First-principles data

Formula & Symmetry & Theory & Total energy with respect to the Pm configuration with 30% unlike-atom pairs [meV per atom] \\
\hline
Bi$_2$GaSbTe$_6$ & P1 & rVV10 & -12.84 \\